First-principles data

1. La3Sb2Se in Fddd, No. 70: r2SCAN+rVV10 electric field gradient V_zz at Se -1.11 ×10²¹ V/m², (V_xx − V_yy)/V_zz at the Se site 0.18